DFT results

DFT-r2SCAN predicts that SrZnIn (P6₃/mmc) has an absorption of a small sphere in water (400 to 700 nm) of 30 μm²/μm³ and an absorption of a small sphere in water (700 to 1350 nm) of 5.3 μm²/μm³. r2SCAN+rVV10 gives GeP (P3̄m1) an absorption of a small sphere in water (400 to 700 nm) of 8.7 μm²/μm³ and an absorption of a small sphere in water (700 to 1350 nm) of 2.3 μm²/μm³. DFT-r2SCAN gives LaRuIr₂Ga₄ (R3̄m) an absorption of a small sphere in water (400 to 700 nm) of 16 μm²/μm³ and an absorption of a small sphere in water (700 to 1350 nm) of 5.3 μm²/μm³. DFT-r2SCAN predicts that UZrRh₆ (P4/mmm) has an absorption of a small sphere in water (400 to 700 nm) of 8.7 μm²/μm³ and an absorption of a small sphere in water (700 to 1350 nm) of 3.8 μm²/μm³. DFT-r2SCAN gives Au₂Zn (Immm) an absorption of a small sphere in water (400 to 700 nm) of 26 μm²/μm³ and an absorption of a small sphere in water (700 to 1350 nm) of 1.6 μm²/μm³. DFT-r2SCAN predicts that YTi₄N₆ (Cmcm) has an absorption of a small sphere in water (400 to 700 nm) of 5.2 μm²/μm³ and an absorption of a small sphere in water (700 to 1350 nm) of 8.1 μm²/μm³. DFT-r2SCAN gives Mg₂ZrCo (P4mm) an absorption of a small sphere in water (400 to 700 nm) of 14 μm²/μm³ and an absorption of a small sphere in water (700 to 1350 nm) of 5.6 μm²/μm³. DFT-r2SCAN gives Hf₅Ru₆Ga (Immm) an absorption of a small sphere in water (400 to 700 nm) of 9.1 μm²/μm³ and an absorption of a small sphere in water (700 to 1350 nm) of 3.6 μm²/μm³. DFT-r2SCAN gives NiRh2Ir2 (Immm) an absorption of a small sphere in water (400 to 700 nm) of 7.0 μm²/μm³ and an absorption of a small sphere in water (700 to 1350 nm) of 1.7 μm²/μm³. DFT-r2SCAN gives SrRh12B6 (R-3m) an absorption of a small sphere in water (400 to 700 nm) of 14 μm²/μm³ and an absorption of a small sphere in water (700 to 1350 nm) of 4.5 μm²/μm³. DFT-r2SCAN gives Sr₄ZnTi₃O₁₂ (Im3̄m) an absorption of a small sphere in water (400 to 700 nm) of 1.5 μm²/μm³ and an absorption of a small sphere in water (700 to 1350 nm) of 23 μm²/μm³. DFT-r2SCAN predicts that TiCr₂Mn (F4̄3m) has an absorption of a small sphere in water (400 to 700 nm) of 12 μm²/μm³ and an absorption of a small sphere in water (700 to 1350 nm) of 4.3 μm²/μm³. DFT-r2SCAN gives TbGa₆ (P4/nbm) an absorption of a small sphere in water (400 to 700 nm) of 7.8 μm²/μm³ and an absorption of a small sphere in water (700 to 1350 nm) of 2.6 μm²/μm³. r2SCAN+rVV10 predicts that La₄IrNSe₂ (P2/m) has an absorption of a small sphere in water (400 to 700 nm) of 6.6 μm²/μm³ and an absorption of a small sphere in water (700 to 1350 nm) of 9.3 μm²/μm³. DFT-r2SCAN gives Ca₂Cu₅Si₃ (Ibam) an absorption of a small sphere in water (400 to 700 nm) of 29 μm²/μm³ and an absorption of a small sphere in water (700 to 1350 nm) of 4.5 μm²/μm³. DFT-r2SCAN gives La2In5Ga (Amm2) an absorption of a small sphere in water (400 to 700 nm) of 16 μm²/μm³ and an absorption of a small sphere in water (700 to 1350 nm) of 3.0 μm²/μm³.